First-principles data

GeZr₂S₃Se₃ in P3m1, (101̄0)-plane biaxial strain: -1.5% by HSE06 hybrid DFT → calculated bandgap 0.5 eV
C₁₃H₁₃NOS in P2₁ by HSE06 hybrid DFT → calculated bandgap 3.9 eV
W₃Se₂S₄ in P3̄m1 by HSE06 hybrid DFT → calculated bandgap 1.3 eV
Ce₁₅B₈N₂₅ in R3̄c, at the r2SCAN geometry by HISS → calculated bandgap 1.1 eV
MgBaPH in P3m1 by HSE06 hybrid DFT → calculated bandgap 2.6 eV
Y3Ga5HfO14 in P321 by HSE06 hybrid DFT → calculated bandgap 5.5 eV
GeSi7 in P-43m by G0W0 with spin-orbit coupling → calculated bandgap 1.1 eV
WTaSi₄ in P4/mmm, (101) face, 12.0 Å thick layer by HSE06 hybrid DFT → calculated bandgap 0.0 eV